Formula & Symmetry & Case & Method & Remark & Result & measured \\
\hline
calcium amidoborane (CaB2N2H10) & C2, monoclinic & - & hybrid DFT (HSE06) & - & calculated direct band gap 5.81 eV; calculated electronic band gap Eg with SOC included 5.18 eV & - \\
K3AcNp2Se6 (potassium actinium neptunium selenide) & C2/m, monoclinic & - & hybrid DFT (HSE06) & - & calculated direct band gap 1.63 eV & - \\
RbMnVI6 (rubidium manganese vanadium iodide) & C2, monoclinic & - & hybrid DFT (HSE06) & - & calculated direct band gap 1.74 eV; calculated electronic band gap Eg with SOC included 1.45 eV & - \\
langasite Ba3Fe3TaSi2O14 & - & - & hybrid DFT (HSE06) & - & calculated direct band gap 4.30 eV & - \\
ordered Mg0.2Hg0.8Te & I-4m2, tetragonal & - & hybrid DFT (HSE06) & - & calculated direct band gap 0.44 eV; calculated electronic band gap Eg with SOC included 0.15 eV; crystallographic density Dx 6.95 g/cm³; decomposition energy ΔEd (compound minus competing phases) 5 meV per atom & - \\
BaNiZrS3 (barium nickel zirconium sulfide) & Cmcm, orthorhombic & - & hybrid DFT (HSE06) & - & calculated direct band gap 0.31 eV; calculated electronic band gap Eg with SOC included 0.31 eV; calculated SOC-corrected minimum direct gap 0.31 eV & - \\
bromine(I) chloride (BrCl) & Cmcm, orthorhombic & - & r²SCAN+rVV10 & - & calculated direct band gap 2.07 eV & - \\
Ba4SmSbS4 & I4/m, tetragonal & - & hybrid DFT (HSE06) & 4f levels left out & calculated direct band gap 1.45 eV; calculated electronic band gap Eg with SOC included 1.29 eV & - \\
Sr2LaWO6 & C2/m & - & r²SCAN+U & - & calculated direct band gap 1.54 eV; calculated electronic band gap Eg with SOC included 1.46 eV & - \\
potassium lanthanum tetrafluoride (KLaF4) & Pnma, orthorhombic & - & DFT (r2SCAN) & - & calculated direct band gap 7.23 eV & - \\
zinc-blende CdTe & F-43m & - & AM05 & - & calculated direct band gap 0.68 eV & band gap = 1.49 eV (zincblende, 298 K, direct) \\
Tl2CeS3 (thallium cerium sulfide) & C2/m, monoclinic & - & hybrid DFT (HSE06) & - & calculated direct band gap 1.21 eV; calculated electronic band gap Eg with SOC included 1.04 eV; calculated SOC-corrected minimum direct gap 1.08 eV & - \\
NbMo2O6 (niobium molybdenum oxide) & P42nm, tetragonal & - & r²SCAN+U & - & calculated direct band gap 1.04 eV & - \\
Cs2WSe4 & Pnma & - & hybrid DFT (HSE06) & - & calculated direct band gap 2.26 eV; calculated electronic band gap Eg with SOC included 2.23 eV; calculated SOC-corrected minimum direct gap 2.23 eV & - \\
GaIBr & P1, triclinic & - & hybrid DFT (HSE06) & - & calculated direct band gap 2.91 eV; calculated electronic band gap Eg with SOC included 2.68 eV; calculated SOC-corrected minimum direct gap 2.71 eV & - \\
Li3Al2VO6 (lithium aluminum vanadium oxide) & C2/m, monoclinic & - & hybrid DFT (HSE06) & - & calculated direct band gap 3.19 eV & - \\
Li4PuO4 & C2/m & - & hybrid DFT (HSE06) & - & calculated direct band gap 3.66 eV & - \\
Ca2CrSbO6 & P21/m, monoclinic & - & hybrid DFT (HSE06) & - & calculated direct band gap 3.54 eV; calculated electronic band gap Eg with SOC included 3.42 eV & - \\
tellurium-I & - & at the r2SCAN+rVV10 geometry & G0W0 from HSE06 & - & calculated direct band gap 0.67 eV & band gap = 0.33 eV (0 K) \\
iron(II) ultraphosphate (FeP4O11) & P21/c, monoclinic & - & hybrid DFT (HSE06) & - & calculated direct band gap 3.95 eV & - \\
Y4Ti3O12 & P-1 & - & hybrid DFT (HSE06) & - & calculated direct band gap 4.57 eV; calculated electronic band gap Eg with SOC included 4.47 eV & - \\
tetragonal BiOBr & P4/nmm & on the r2SCAN+rVV10 structure & hybrid DFT (HSE06) & - & calculated direct band gap 3.30 eV & smallest direct gap = 3.0 eV (293 K, optical absorption) \\
indium oxide fluoride (InOF) & Fddd, orthorhombic & - & hybrid DFT (HSE06) & - & calculated direct band gap 3.11 eV; calculated electronic band gap Eg with SOC included 3.12 eV & - \\
KIn2AlCl6 (potassium indium aluminum chloride) & P-3m1, trigonal & - & hybrid DFT (HSE06) & - & calculated direct band gap 4.52 eV; calculated electronic band gap Eg with SOC included 4.49 eV & - \\